DFT results

Task: estimate the r²SCAN result for Fe4CaAs3 in No. 62.
Answer: conventional cell volume (Z = 4) 530.9 Å³

Task: estimate the PET-OMat-S (machine-learned potential) result for NiCoGeSi in No. 11.
Answer: unit cell volume 102.1 Å³ and number of formula units Z 2